Crystal & Space group & Functional & Volume of the unit cell (Z = 1) [Å³] \\
\hline
Rb4Ti2NH2OF15 & P1 & DFT-r2SCAN & 377.2 \\